Simulation summary

Within DFT-r2SCAN, CrTiVTe4 (space group Cm) is found to have a formation energy from the elements of -0.65 eV per atom.